Simulation summary

r2SCAN predicts that hexagonal AlRhO3 in P63/mmc, #194 has a Fröhlich α (electrons) of 1.26, a polaron binding energy E_pol (electron) of 106 meV, a m*_pol (electron) of 1.8 mₑ, a hole Fröhlich coupling constant of 3.33 and an average ħω_LO of 83 meV.
PET-OMat-S (machine-learned potential) predicts that a substitutional Co impurity at the Ni site (site 1 of 2) in hexagonal TiNi2 in P63/mmc, #194 (1 of 24 replaced) has a substitution energy E_sub of 0.1 eV.
r2SCAN+rVV10 gives monoclinic Tl2MnZr2Te6 in C2/m, #12 an electron effective mass along a of 0.35 mₑ, an electron effective mass me* along the b direction of 1.6 mₑ and an electron effective mass perpendicular to the ab plane of 2.8 mₑ.
r2SCAN predicts that monoclinic MnZr4Se8 in C2/m, #12 has a Mn 3d PDOS at EF (states/eV/Mn atom) of 0.20, a Zr 4d PDOS at EF (states/eV/Zr atom) of 0.78 and a Se 4p PDOS at EF (states/eV/Se atom) of 0.091.
r2SCAN gives CaLaPd in P21/c a real permittivity ε′ at 633 nm of -5.5 and an ε2 at 633 nm of 12.
r2SCAN gives cubic WSi in P213, #198 a ħω_p (intraband, unscreened) of 4.12 eV, a lowest plasmon excitation energy of 22.80 eV, a solar absorptance αs (opaque) of 47 %, a T_vis of a 10 nm film of 40 % and an average interband ε₂ between 800 and 2500 nm of 38.
HSE06 + SOC predicts that p-type carriers in monoclinic Mg(H2PO4)2·2H2O in P21/c, #14 (remark: The holes are so heavy that they may hop rather than move in bands, which the calculation assumes) has a Seebeck coefficient S at T = 300 K and doping concentration 1e+18 cm⁻³ of 796 uV/K, a Seebeck coefficient S at T = 300 K and doping concentration 1e+19 cm⁻³ of 597 uV/K, a Seebeck coefficient S at T = 300 K and doping concentration 1e+20 cm⁻³ of 399 uV/K and a Seebeck coefficient S at T = 300 K and doping concentration 1e+21 cm⁻³ of 200 uV/K.
HSE06 + SOC gives negative charge carriers (e⁻) in monoclinic AgP2 (silver diphosphide) in P21/c, #14 a Seebeck coefficient S at T = 300 K and doping concentration 1e+18 cm⁻³ of -436 uV/K, a Seebeck coefficient S at T = 300 K and doping concentration 1e+19 cm⁻³ of -244 uV/K, a Seebeck coefficient S at T = 300 K and doping concentration 1e+20 cm⁻³ of -96 uV/K and a Seebeck coefficient S at T = 300 K and doping concentration 1e+21 cm⁻³ of -59 uV/K.
r2SCAN+rVV10 predicts that orthorhombic Rb2P2S6 in Immm, #71 has a m*_DOS (electrons) of 2.0 mₑ, an effective density of states in the conduction band at 300 K of 7e+19 cm⁻³, a gap to the next-higher conduction band of 0.68 eV, a valence-band hole effective mass of 1.2 mₑ, an effective hole mass for density of states calculations of 3.3 mₑ and a valence band effective density of states Nv at 300 K of 1.5e+20 cm⁻³.
r2SCAN+U+rVV10 predicts that rhombohedral BaMoCl6 in R-3, #148 has an energy above the hull (EAH) of 48 meV per atom and a mass per unit volume of 3.29 g/cm3.
r2SCAN predicts that La2Ni4AuP3 in P-4m2 has a ρλ figure of merit along the worst transport axis of 46.6 ×10⁻¹⁶ Ω m².
r2SCAN+rVV10 predicts that monoclinic Rb3Nd2AcSe6 in C2/m, #12 has an average electron effective mass of 0.56 mₑ.
HSE06 predicts that Al8Sb3P5 in C2 has a mixing enthalpy with respect to P42/mnm AlP and P42/mnm AlSb of 73.45 meV per atom.
r2SCAN predicts that tetragonal Zr4NiGa in I422, #97 has a Ni–Ga nearest-neighbor distance of 2.57 Å and a Zr–Ni nearest-neighbor distance of 2.84 Å.
r2SCAN gives the (110) surface of Co2FeAl in Fm-3m a workfunction of 4.8 eV.
HSE06 predicts that trigonal Rb3AgMn2Br9 in P-3m1, #164 has a calculated Eg of 0.0 eV.
HSE06 gives a (110)-oriented tetragonal Cs3NiF7 surface in P4/mbm, #127 (top layer a half layer of Cs2F2, then Cs, from the bulk band edges) a conduction band minimum below the vacuum level of 4.2 eV.
r2SCAN predicts that Pt5In3 in Cmmm has a ħω_p (intraband, unscreened) of 4.83 eV, a lowest bare plasma energy over all polarisations of 3.54 eV, a solar absorptance αs (opaque) of 41 %, a T_vis of a 10 nm film of 18 %, a width of the hyperbolic frequency range of 0.00 eV and an average interband ε₂ between 800 and 2500 nm of 29.
PBEsol gives Rb2K2ZnBi2 in R-3m (on the lattice of Cs2K2ZnBi2) a Hill shear modulus of 4.56 GPa, an isotropic Young's modulus in the Voigt–Reuss–Hill (VRH) scheme of 11.81 GPa, an elastic tensor component C11 of 18.00 GPa, an elastic tensor component C12 of 5.14 GPa and an elastic tensor component C13 of 3.54 GPa.
HISS predicts that cubic Co3Ni in Pm-3m, #221 (1.5 GPa) (remark: without LO-TO splitting) has a maximum zone-center phonon frequency (no LO-TO splitting) of 299 cm-1.
r2SCAN+rVV10 predicts that tetragonal In2GaBi in P4/mmm, #123 has a small-sphere absorption in water over the 400–700 nm range of 6.4 μm²/μm³ and a small-sphere absorption in water over the 700–1350 nm range of 1.4 μm²/μm³.
r2SCAN gives beta-lithium orthotantalate ([001] axis strained by +2%, remaining dimensions unchanged) (remark: doubtful) a hole eff. mass (directional harmonic avg.) of 2.046 mₑ.
r2SCAN+rVV10 with HSE06 band edges predicts that a substitutional Y impurity at the Ba site in monoclinic Ba3P2Se8 in P21/c, #14 (lattice site 4e (0.08, 0.01, 0.15), growth environment where the defect forms most readily) (remark: further charges may be stable) has a defect formation energy at mid-gap of 1.47 eV.
r2SCAN + SOC gives negative charge carriers (e⁻) in monoclinic Cu2CdSiTe2S2 in C2, #5 a highest power factor normalised by the relaxation time at 300 K of 4.3 ×10¹⁰ W/(m K² s), a highest power factor normalised by the relaxation time at 600 K of 15 ×10¹⁰ W/(m K² s) and a highest power factor normalised by the relaxation time at 900 K of 29 ×10¹⁰ W/(m K² s).